According to HSE06, Li2CdW2O8 (P-1) has a calculated band gap of 4.64 eV.
According to r2SCAN, a (111) slab of CaV2O6 (C2/m) (top layer O, then O and O, from the bulk band edges) has a surface electron affinity (EA) of 4.77 eV.
At the r2SCAN+U level, BaNiF6 (R-3m) shows a me* (DOS) of 12 m_e, an electron effective density of states (Nc) at 300 K of 9.9e+20 cm⁻³, an E_CB2 − E_CB1 of 0.00 eV, a hole effective mass of 3.8 m_e, a hole density-of-states effective mass of 4.2 m_e and a Nv at 300 K of 2.2e+20 cm⁻³.
At the HSE06 level, Tl3TeBr (C2/m) ((100) plane strained biaxially by -3%) shows a calculated band gap of 0.89 eV.
According to HSE06, CaZn(SO4)2 (P-4n2) has a calculated min. direct gap of 6.58 eV, a mass density of 2.89 g/cm^3 and a formation energy ΔEcp relative to the most competing phases of 9 meV per atom.
According to r2SCAN+rVV10, BaSiO3(001) covered by Al(111), coincidence cell 2 has a shortest nearest-neighbour distance across the interface of 1.83 Å and an interfacial dipole of 2.67 eV.
At the r2SCAN level, ZnInAlS4 (I-4) shows a ratio of bulk to shear moduli (K/G) of 1.75, a longitudinal speed of sound of 4.76 km/s, a shear sound velocity of 2.71 km/s, a mean sound speed of 3.01 km/s, a Debye temperature of 318 K and a minimum lattice thermal conductivity of 0.71 W m⁻¹ K⁻¹.
According to HSE06, TlBa2NpO6 (C2/m) has a calculated band gap of 2.18 eV.
According to HSE06, beta-PtO2 (Pnnm) has a calculated direct band gap of 2.298 eV.
At the r2SCAN+rVV10 level, LiBa2GaS4 (P2_1/m) shows a maximum phonon frequency of 448 cm^-1, a maximum ωLO(Γ) of 447 cm^-1, an average phonon frequency ⟨ω⟩ of 190 cm^-1, a θD (from mean phonon frequency) of 365 K, a maximum phonon gap of 19 cm^-1 and a zero-point energy of 35.4 meV per atom.
According to r2SCAN, Fe3VSe4 (P-4) has a Vzz at the V nucleus of -0.088 ×10²¹ V/m², a ηQ(V) of 0.00, a magnitude of CQ(V) of 0.111 MHz, a highest pure quadrupole resonance frequency of vanadium of 0.024 MHz, a Vzz at the Se nucleus of -5.22 ×10²¹ V/m² and a ηQ(Se) of 0.22.
At the r2SCAN level, SrYMnS4 (P-1) shows a ΔHf of -1.82 eV atom⁻¹.